- KTlSiSe3 in C2/m, No. 12: HSE06 calculated energy gap 2.41 eV
- PtRu/HfSiO4 interface: r2SCAN (remark: a learned potential made the glass; this method failed a lab check: effective work function on HfO₂) eWF 5.15 eV
- LaCu6Ti4Ru4O24 in Pmm2: r2SCAN (remark: the magnetic order is undecided) maximum atomic magnetic moment μ_max 1.07 μ_B, saturation magnetisation μ_0M_s 0.14 T, magnitude of the spin polarisation of the Fermi-level density of states 100 %
- Y2Ir2Al in C2/c, No. 15: r2SCAN Fermi-level density of states 0.60 per eV per atom
- La3Rh8Pt in R-3m, No. 166: r2SCAN calculated band gap with SOC 0.00 eV
- Al3InPAsSb2 in Amm2, No. 38: PBEsol cell volume per atom 26.5 Å^3/atom
- Mg3Ga12Sn in P4/mmm, No. 123: r2SCAN Fermi-level density of states 0.35 per eV per atom
- Fe9Sn in Cmmm, No. 65, double counting: fixed, bands: pbesol, kelvin: 600: PBEsol+DMFT at 600 K with a fixed double counting magnetic-ion share of the DMFT DOS at the gap edge where that share is smaller (0 if gapless or if a wide band sets the gap) 0.00 %, site-averaged persistent magnetic moment μ_Fe in DMFT 1.88 μ_B
- Ca2AuZn4Ge3 in P-4m2, No. 115: r2SCAN plasma frequency 4.55 eV, vF,rms 8.04 ×10⁵ m/s, ρ0 × λ 20.6 ×10⁻¹⁶ Ω m², lowest free-carrier plasma energy 2.61 eV, largest intraband plasma frequency 5.26 eV, ρ0λ along the best axis 15.8 ×10⁻¹⁶ Ω m²
- Sr5As2OS in P4/mmm: r²SCAN+rVV10 shifted to the HSE06 gap calculated blueshift of the absorption onset from the bandgap 0.04 eV, photon energy at which the direct absorption coefficient reaches 10 μm⁻¹ 2.63 eV, absorption coefficient at 589 nm from direct transitions 2.5 per μm, theoretical maximum power conversion efficiency of a 0.5 μm thick solar cell from direct absorption 24.5 %
- ZrTaN2 in P-3m1: PBEsol theoretical density 10.95 g cm⁻³, mean nearest-neighbor separation 2.235 Å, a 3.000 Å, c lattice constant 5.844 Å
- SnGe3 in R3m: PBEsol lowest zone-centre optic mode frequency (negative when imaginary) 38.01 1/cm
- Ag2In2STe3 in C2, No. 5, P replacing S, 1 of 4 replaced: r²SCAN+rVV10 calculated largest energy gap near the Fermi level 0.531 eV, calculated energy gap between occupied and unoccupied states 0.000 eV
- RbVO2(SO4)·3H2O in P21: r2SCAN effective hole mass parallel to b 28 m₀, a-axis hole effective mass 33 m₀
- CsCoF4 in P-1, No. 2: r²SCAN+U number of 5p electrons per cesium atom in filled states 6.0, mean energy of the filled cesium 5p states measured from the valence band edge -4.75 eV, number of 3d electrons per cobalt atom in filled states 6.6, mean energy of the filled cobalt 3d states measured from the valence band edge -4.31 eV, number of 2p electrons per fluorine atom in filled states 5.7, mean energy of the filled fluorine 2p states measured from the valence band edge -2.14 eV
- ZnSe(001) with a Ti5Si3 overlayer: r2SCAN specific interface energy γi 0.39 J/m2
- Ba2OI2 in Ibam, No. 72, at 600 kelvin: r²SCAN+rVV10 κL ∥ a (within one 100 nm grain) 0.34 W/m·K, single-grain lattice thermal conductivity κl (b axis, 100 nm grain) 0.36 W/m·K, κL ∥ c (within one 100 nm grain) 0.82 W/m·K
- Rb2GdScO4 in Pnnm, No. 58: r²SCAN+rVV10 formation energy from the elements -2.94 eV per atom
- CuMgSi4O10 in P4/ncc, No. 130: r²SCAN shifted to the HSE06 gap n∞ 1.59, ion-clamped dielectric constant 2.52, index of refraction at 589 nm 1.60, birefringence in the long-wavelength limit 0.036, birefringence at a wavelength of 589 nm 0.041, νd 67
- PdAu5In2 in Pbam, No. 55: r2SCAN colour parameter L* 81, CIELAB red-green coordinate a* 0.00, CIE 1976 b* coordinate 4, C* 4
- Pd3CrO6 in Cmmm, No. 65: r2SCAN (remark: has imaginary modes) min. phonon freq. (imag. as negative) -388 1/cm
- MgGaAlSe3Te in P1: r2SCAN cell volume per atom 27.4 Å^3/atom
- F-43m AlP(110) on F-43m ZnS(110): HSE06 (remark: this method missed its lab check) conduction band discontinuity ΔEc (positive if higher in AlP) -0.35 eV
- Bi2Te3-type In2Te3 in R-3m: r²SCAN+rVV10 electric field gradient (EFG) Vzz at indium nuclei 4.61 ×10²¹ V/m², asymmetry parameter η of the In EFG tensor 0.00, absolute value of eQV_zz/h at the indium nucleus 86.1 MHz, frequency of the uppermost In NQR line 14.4 MHz
- antifluorite Mg2Sn in Fm-3m: r2SCAN mean Mg Bader volume 8.2 Å3, mean Sn Bader volume 60.9 Å3
- Mg2Cd3TeS4 in I-4m2, No. 119, at 300 kelvin: r²SCAN+rVV10 κL ∥ a (within one 100 nm grain) 3.4 W/m·K, single-grain lattice thermal conductivity κl (b axis, 100 nm grain) 3.4 W/m·K, κL ∥ c (within one 100 nm grain) 0.65 W/m·K
- bilayer with MoSTe on top of phosphorene: r²SCAN+rVV10 with HSE06 band edges (remark: this method failed a lab check: barrier for holes) valence band discontinuity ΔEv (positive if higher in phosphorene) -0.575 eV
- chalcopyrite GaAlP2: G₀W₀@r²SCAN, before the exciton calculated QP gap Eg (G₀W₀, no e–h interaction) 2.52 eV
- Ba5SrO6 in C2/m, electrons: HSE06 + spin-orbit coupling peak τ-scaled power factor σS²/τ at room temperature 11 ×10¹⁰ W/(m K² s), peak τ-scaled power factor σS²/τ at 600 K 29 ×10¹⁰ W/(m K² s), peak τ-scaled power factor σS²/τ at 900 K 49 ×10¹⁰ W/(m K² s)
- Bi2Sn2Te5 in P-3m1: r²SCAN+rVV10 total magnetic moment per atom 0.00 μ_B/atom
- Zr3Pt4Sb4 in I-42m, No. 121: r²SCAN shifted to the HSE06 gap n∞ 3.86, ion-clamped dielectric constant 14.9, index of refraction at 589 nm 5.36, birefringence in the long-wavelength limit 0.051, birefringence at a wavelength of 589 nm 0.111, photon energy at which the direct absorption coefficient reaches 1 μm⁻¹ 1.99 eV
- BiSe2 in C2/m, No. 12: r²SCAN+rVV10 in-plane conduction-band effective mass 0.31 m₀, conduction-band density-of-states effective mass 0.35 m₀, NC (300 K) 5.3e+18 per cm³, ΔE to next CB 1.45 eV, hole mass 0.41 m₀, hole eff. mass (in-plane) 0.30 m₀